hexagonal Co1 Dy3 Ga1 S7 in P63, hexagonal; r2SCAN meta-GGA; absolute value of eQV_zz/h at the gallium nucleus 1.49 MHz; highest-frequency Ga NQR line 0.752 MHz
orthorhombic C2 La1 Ru1 in Amm2, orthorhombic; r2SCAN meta-GGA; absolute value of eQV_zz/h at the ruthenium nucleus 151 MHz; highest-frequency Ru NQR line 40.7 MHz; EFG tensor eigenvalue Vzz for C -2.77 ×10²¹ V/m²; quadrupole asymmetry parameter for carbon 0.80
tetragonal Ba1 Sn3 Zn4 in P4/mmm, tetragonal; r2SCAN meta-GGA; absolute value of eQV_zz/h at the zinc nucleus 6.36 MHz; highest-frequency Zn NQR line 1.82 MHz
triclinic C9H8BrNO2 in P-1, triclinic; r²SCAN+rVV10; absolute value of eQV_zz/h at the bromine nucleus 560 MHz; highest-frequency Br NQR line 281 MHz
KTbGeS4 in P21; r²SCAN+rVV10; absolute value of eQV_zz/h at the germanium nucleus 13.8 MHz; highest-frequency Ge NQR line 2.18 MHz
monoclinic Au1 Br1 I2 Rb1 in C2/m, monoclinic; r²SCAN+rVV10; absolute value of eQV_zz/h at the iodine nucleus 1365 MHz; highest-frequency I NQR line 409 MHz; EFG tensor eigenvalue Vzz for Br 41.4 ×10²¹ V/m²; quadrupole asymmetry parameter for bromine 0.02; absolute value of eQV_zz/h at the bromine nucleus 309 MHz; highest-frequency Br NQR line 154 MHz
BaZnP in C2/m; r²SCAN+rVV10; absolute value of eQV_zz/h at the zinc nucleus 43.3 MHz; highest-frequency Zn NQR line 13.0 MHz; EFG tensor eigenvalue Vzz for P 2.76 ×10²¹ V/m²; quadrupole asymmetry parameter for phosphorus 0.09
tetragonal Cu4 Ga2 Mn1 Sc1 in P4/mmm, tetragonal; r2SCAN meta-GGA; absolute value of eQV_zz/h at the manganese nucleus 8.79 MHz; highest-frequency Mn NQR line 2.64 MHz; EFG tensor eigenvalue Vzz for Cu 0.24 ×10²¹ V/m²; quadrupole asymmetry parameter for copper 0.62; absolute value of eQV_zz/h at the copper nucleus 1.29 MHz; highest-frequency Cu NQR line 0.686 MHz
tetragonal Ac1 In1 Li2 O4 in I-42m, tetragonal; r2SCAN meta-GGA; absolute value of eQV_zz/h at the indium nucleus 7.72 MHz; highest-frequency In NQR line 1.29 MHz; EFG tensor eigenvalue Vzz for Ac -3.28 ×10²¹ V/m²; quadrupole asymmetry parameter for actinium 0.00; EFG tensor eigenvalue Vzz for O 5.47 ×10²¹ V/m²; quadrupole asymmetry parameter for oxygen 0.13
Ca3MgMnO6 in R-3c; r²SCAN+U; absolute value of eQV_zz/h at the magnesium nucleus 7.63 MHz; highest-frequency Mg NQR line 2.29 MHz; EFG tensor eigenvalue Vzz for Mn -0.62 ×10²¹ V/m²; quadrupole asymmetry parameter for manganese 0.00; absolute value of eQV_zz/h at the manganese nucleus 4.93 MHz; highest-frequency Mn NQR line 1.48 MHz
orthorhombic Cr2 Ni1 Pd6 in Fmmm, orthorhombic; r2SCAN meta-GGA; absolute value of eQV_zz/h at the nickel nucleus 23.0 MHz; highest-frequency Ni NQR line 12.1 MHz
tetragonal Ag1 Cu1 In2 Pd2 Zr2 in P-4m2, tetragonal; r2SCAN meta-GGA; absolute value of eQV_zz/h at the indium nucleus 18.8 MHz; highest-frequency In NQR line 2.91 MHz